Q: What does r²SCAN give for NaSrP3O9 (space group P-1)?
A: The E_hull is 0.0 meV per atom, the E_coh is 5.38 eV per atom and the mass per unit volume is 3.13 g/cm^3.

Q: What does r2SCAN+rVV10 give for technetium tribromide (TcBr3) (space group Pmmn)?
A: The shear elastic modulus is 8.9 GPa, the E is 22.9 GPa, the Poisson's ratio is 0.29, the mass per unit volume is 5.14 g/cm^3, the modulus of hydrostatic compression is 16.0 GPa and the universal anisotropy is 3.4.

Q: What does r²SCAN give for Zn2GaPN4 (space group I-4)?
A: The ⟨V_Bader⟩(Zn) is 10.3 Å^3, the ⟨V_Bader⟩(Ga) is 8.9 Å^3, the ⟨V_Bader⟩(P) is 3.6 Å^3 and the ⟨V_Bader⟩(N) is 12.9 Å^3.

Q: What does r²SCAN give for SbO(AsO4) (space group P212121)?
A: The isochoric specific heat capacity (298 K) is 0.442 J/(g K).

Q: What does r2SCAN with HSE06 band edges give for a vacant Ga site in Ga4SiO8 (space group C2/m) (4i site, fractional coordinates 0.46, 0, 0.28, growth regime where this defect forms most readily)?
A: The defect formation energy at mid-gap is 3.05 eV.

Q: What does r2SCAN+U give for LaMgFeSnO6 (space group Pc)?
A: The C11 is 290 GPa, the C12 is 128 GPa, the C13 is 116 GPa, the C22 is 302 GPa, the C23 is 113 GPa and the C33 is 256 GPa.

Task: estimate the r²SCAN result for Sc3BC3 (space group P4/mmm).
Answer: calculated bandgap 0.00 eV

Q: What does r²SCAN give for Mo5Pt3 (space group Cmmm)?
A: The density of states at the Fermi energy including spin-orbit interaction is 0.67 per eV per atom.